With r2SCAN+U, we obtain for CuRuO2 in P21/m, no. 11 a conventional cell volume (8 atoms) of 90.96 Å³.

With r2SCAN+rVV10, we obtain for CsSbS2 in P21/c a conventional cell volume of 514.2 Å³ and a number of atoms in the cell of 16.

With r2SCAN+D3(BJ)-ATM, we obtain for hafnium(IV) selenide (HfSe2) in P21/c, no. 14 a conventional cell volume of 275.2 Å³, a number of formula units Z of 4 and a volume per atom of 22.93 Å³.

With rev-vdW-DF2, we obtain for potassium metaniobate (KNbO3) in Pm-3m, no. 221 a conventional cell volume (5 atoms) of 64.30 Å³.

With r2SCAN meta-GGA, we obtain for Lu2IrIn in Fm-3m, no. 225 a conventional cell volume of 339.8 Å³ and a number of atoms in the cell of 16.

With MACE-MPA-0 (machine-learned potential), we obtain for Ba2SrAl2SnO9 in P-3m1, no. 164 a conventional cell volume of 191.9 Å³, a number of atoms in the cell of 15 and a volume per atom of 12.80 Å³.

With HSE06 hybrid DFT, we obtain for Cs2RbCdGaTe4 in P212121, no. 19 a conventional cell volume of 1546 Å³ and a number of atoms in the cell of 36.

Calculations on CuGe2P3 in Cc, no. 9 with r2SCAN meta-GGA yield a conventional cell volume of 458.6 Å³ and a number of formula units Z of 4.

With optB88-vdW, we obtain for Rb2PdF2Cl2 in Pmm2, no. 25 a conventional cell volume (Z = 1) of 177.7 Å³.

With AM05, we obtain for Sc3PtCu2Al3 in P-62m, no. 189 a conventional cell volume of 150.6 Å³ and a number of formula units Z of 1.

Calculations on PbSnS2 in Pmc21 with r2SCAN meta-GGA yield a conventional cell volume (Z = 2) of 208.6 Å³.

Calculations on BaRuZn2Ga in P4/mmm, no. 123 with r2SCAN meta-GGA yield a conventional cell volume of 114.9 Å³ and a number of atoms in the cell of 5.

Calculations on LaAg3Ga in Cmcm, no. 63 with r2SCAN meta-GGA yield a conventional cell volume (Z = 4) of 435.2 Å³.

With PET-OMat-S (machine-learned potential), we obtain for HfZrMoCu in F-43m a conventional cell volume (Z = 4) of 285.5 Å³.

Calculations on Ba3Al2N4 in Pnna with r2SCAN meta-GGA yield a conventional cell volume (Z = 4) of 637.2 Å³ and a volume per atom of 17.70 Å³.

With DFT-LDA, we obtain for tantalum(III) nitride (TaN) in P-6m2, no. 187 a conventional cell volume (2 atoms) of 20.86 Å³.

Calculations on Ti2Sn2Te3SSe4 in P1 with SevenNet-l3i5 (machine-learned potential) yield a conventional cell volume of 433.0 Å³ and a number of formula units Z of 1.

Calculations on MoRhAl in I4mm, no. 107 with HSE06 hybrid DFT yield a conventional cell volume (6 atoms) of 83.99 Å³.

With r2SCAN+rVV10, we obtain for CsRbAgP in Ama2, no. 40 a conventional cell volume of 516.3 Å³ and a number of formula units Z of 4.

With DFT (PBEsol), we obtain for Sc4N2Se3 in C2/m, no. 12 a conventional cell volume of 334.4 Å³, a number of formula units Z of 2 and a volume per atom of 18.58 Å³.

With r2SCAN meta-GGA, we obtain for Ce8TaS17 in C2/m, no. 12 a conventional cell volume of 1213 Å³ and a number of formula units Z of 2.

Calculations on Ag2B2S3Se in C2, no. 5 with PET-OMat-S (machine-learned potential) yield a conventional cell volume of 272.0 Å³, a number of formula units Z of 2 and a volume per atom of 17.00 Å³.

Calculations on ZnAsS in Pnma with DFT (PBEsol) yield a conventional cell volume (Z = 4) of 262.8 Å³.

With HSE06 hybrid DFT, we obtain for BeCdSn2Bi4 in I-4, no. 82 a conventional cell volume of 546.4 Å³ and a number of atoms in the cell of 16.

Calculations on Mg2Pb2SnSe5 in I4/mmm, no. 139 with PET-OMAD-S (machine-learned potential) yield a conventional cell volume (20 atoms) of 502.0 Å³ and a volume per atom of 25.10 Å³.

With r2SCAN meta-GGA, we obtain for ordered Ge0.25Si0.75O2 in C2, no. 5 a conventional cell volume of 344.2 Å³, a number of atoms in the cell of 24 and a volume per atom of 14.34 Å³.

With r2SCAN meta-GGA, we obtain for V4Fe5CoAl2 in I4/mmm, no. 139 (remark: doubtful) a conventional cell volume of 279.5 Å³ and a number of formula units Z of 2.

Calculations on Co3PtSi4 in R3 with GFN1-xTB (tight binding) yield a conventional cell volume (hexagonal axes) of 301.7 Å³ and a number of atoms in the cell of 24.

With PW91, we obtain for Al3NAs2 in I-4m2, no. 119 a conventional cell volume (12 atoms) of 218.0 Å³ and a volume per atom of 18.17 Å³.

Calculations on TaNbP2 in Pmm2 with r2SCAN meta-GGA yield a conventional cell volume of 63.58 Å³, a number of atoms in the cell of 4 and a volume per atom of 15.89 Å³.

Calculations on Rh3Zn2Al in Cmmm, no. 65 with r2SCAN meta-GGA yield a conventional cell volume of 317.8 Å³, a number of formula units Z of 4 and a volume per atom of 13.24 Å³.

With HSE03, we obtain for Lu3Sc3TaO12 in R3, no. 146 a conventional cell volume (hexagonal axes, Z = 3) of 691.1 Å³ and a volume per atom of 12.12 Å³.